Calculated properties

Compound	Symmetry	Method	Result
La2Pd3PtGa3Al3	#156	PBEsol	unit-cell volume (Z = 1) 216.9 Å³; volume per atom 18.08 Å³
TaVN2	#187	LDA	cell volume (4 atoms) 37.54 Å³
SrCu4As2	#166	r2SCAN	cell volume (hexagonal axes) 353.4 Å³; number of atoms in the cell 21
TaVW5Re	#160	r2SCAN	conventional cell volume (hexagonal axes, 24 atoms) 374.6 Å³
LiIrIn2	#225	r2SCAN	volume of the unit cell 272.2 Å³; number of atoms in the cell 16; volume per atom 17.01 Å³
Na3TlF6	#225	SCAN	unit cell volume 627.5 Å³; number of formula units Z 4
chalcopyrite Ga0.5Al0.5As	-	PBEsol	volume of the conventional unit cell (16 atoms) 364.2 Å³
WC-type WN	-	MACE-MPA-0 (machine-learned potential)	unit cell volume (Z = 1) 19.67 Å³
NaAlGe2O6	#81	r2SCAN	unit cell volume 300.2 Å³; number of atoms in the cell 20
Rb2PdH6	Fm-3m	r2SCAN	volume of the unit cell (36 atoms) 619.8 Å³
Ir4BiAs3S4	#146	r2SCAN	cell volume V (hexagonal axes, Z = 3) 621.0 Å³
LiMg11HgAu5Al6O24	#2	r²SCAN+rVV10	cell volume V 488.6 Å³; number of atoms in the cell 48; volume per atom 10.18 Å³
La3As2Bi	P-3m1	r2SCAN	volume of the conventional unit cell 192.0 Å³; number of atoms in the cell 6; volume per atom 32.00 Å³
Ga4Al3N4P3	Cm	r2SCAN	unit cell volume (28 atoms) 403.3 Å³
Sc2Si4O11	#14	r2SCAN	unit cell volume 388.6 Å³; number of atoms in the cell 34
D022 TiAl3	-	MACE-MPA-0 (a learned potential that was trained on PBE), at its own relaxed structure and not DFT's	cell volume 124.6 Å³; number of formula units Z 2
Pd3AgAuIn	#156	PBE	volume of the conventional unit cell 101.6 Å³; number of atoms in the cell 6
MgCuP	#216	r2SCAN	cell volume 194.3 Å³; number of atoms in the cell 12
LaAu2B2C	I4/mmm	vdW-DF3-opt1	volume of the unit cell (12 atoms) 172.8 Å³
Sc2Zn3Ga4	#64	r2SCAN	volume of the conventional unit cell (Z = 4) 601.9 Å³
Hf2CN4	#164	r2SCAN	unit-cell volume 86.02 Å³; number of atoms in the cell 7
β-Zr	Im-3m	vdW-DF2	unit cell volume 48.40 Å³; number of atoms in the cell 2; volume per atom 24.20 Å³
BaCuTe2	#14	r²SCANh	volume of the conventional unit cell 488.0 Å³; number of formula units Z 4
Rh5PtAl6	#65	r2SCAN	cell volume V (24 atoms) 322.1 Å³
C40 WAl2	-	MACE-MPA-0 (machine-learned potential)	conventional cell volume (9 atoms) 136.4 Å³; volume per atom 15.15 Å³
Cr4Ti2O9	#9	r²SCAN+U	volume of the unit cell (Z = 4) 605.4 Å³
KBH4	#137	HSEsol	cell volume (12 atoms) 140.0 Å³; volume per atom 11.67 Å³
ordered Mg0.2Cd0.4Zn0.4Se	#160	r2SCAN	unit cell volume (hexagonal axes) 774.3 Å³; number of atoms in the cell 30
Be2Hf	P6/mmm	LDA	volume of the unit cell (3 atoms) 37.55 Å³
LiLaO2	C2/m	SCAN	unit cell volume 141.6 Å³; number of formula units Z 2
Sr2GeS4	#11	r2SCAN	cell volume V 355.2 Å³; number of atoms in the cell 14; volume per atom 25.37 Å³
Al3BN4	#8	r²SCAN+rVV10	unit cell volume 148.0 Å³; number of formula units Z 2